Sr3Mn2O6 in R-3c
functional: r2SCAN+U
isochoric heat capacity (50 K): 33 J/(mol K)
isochoric heat capacity (100 K): 100 J/(mol K)
isochoric heat capacity (200 K): 187 J/(mol K)
isochoric heat capacity (298 K): 226 J/(mol K)
isochoric heat capacity (600 K): 261 J/(mol K)
isochoric heat capacity (1000 K): 270 J/(mol K)

pyroxene SrMnGe2O6
functional: r2SCAN+U
isochoric heat capacity (50 K): 31 J/(mol K)
isochoric heat capacity (100 K): 86 J/(mol K)
isochoric heat capacity (200 K): 155 J/(mol K)
isochoric heat capacity (298 K): 190 J/(mol K)
isochoric heat capacity (600 K): 230 J/(mol K)
isochoric heat capacity (1000 K): 242 J/(mol K)